{"compound": "hexagonal Cd2AsF", "space_group": "P-6m2", "method": "PBE", "unit cell volume [Å³]": 94.88, "number of atoms in the cell": 4}
{"compound": "orthorhombic Fe2CoSi", "space_group": "Pmmm", "method": "r2SCAN", "volume of the unit cell [Å³]": 43.88, "number of atoms in the cell": 4}
{"compound": "Ca4Be3(SeO4)F12", "space_group": "P-4", "method": "r²SCAN+rVV10", "unit cell volume [Å³]": 265.9, "number of atoms in the cell": 24}
{"compound": "Al2NP", "space_group": "P3m1", "method": "PBEsol", "volume of the conventional unit cell [Å³]": 59.71, "number of atoms in the cell": 4}
{"compound": "cubic Mg2ZrTiO6", "space_group": "Fm-3m", "method": "rigid-ion Morse (force field)", "cell volume (40 atoms) [Å³]": 498.5}
{"compound": "monoclinic RbTlS3", "space_group": "P21", "method": "r²SCAN+rVV10", "unit-cell volume [Å³]": 299.4, "number of atoms in the cell": 10}
{"compound": "Ga2Al2BiAs3", "space_group": "Fmm2", "method": "PET-OMat-S (machine-learned potential)", "volume of the conventional unit cell (Z = 4) [Å³]": 827.0}
{"compound": "LiC2O2", "space_group": "C2/m", "method": "r2SCAN", "unit-cell volume (20 atoms) [Å³]": 219.4}